Computed values

Calculations on PdTeIBr in P-1 with r2SCAN+rVV10 yield a hole mass (at 27° from [11−1]) of 0.45 m_e, a hole mass (at 14° from [1−11]) of 1.8 m_e and a hole mass (at 15° from [1−1−1]) of 4.2 m_e.

Calculations on Sn2InRh in Cmcm with r2SCAN meta-GGA yield a permittivity at 633 nm (ε1) of -1.2 and a permittivity at 633 nm (ε2) of 29.

With r2SCAN meta-GGA, we obtain for Al4Pd5Ti in P4/mmm (remark: metallic, and in good metals electrons carry most of the heat) a bulk over shear modulus of 2.91, a longitudinal sound speed of 5.59 km/s, a transverse sound speed of 2.71 km/s, a mean sound speed of 3.05 km/s, a Debye temperature of 372 K and a minimum lattice thermal conductivity of 1.0 W/(m K).

With r2SCAN meta-GGA, we obtain for scheelite-type NaTcO4 in I41/a a lattice thermal conductivity in its best direction at 300 K by the Boltzmann equation in r2SCAN of 0.92 W/(m K).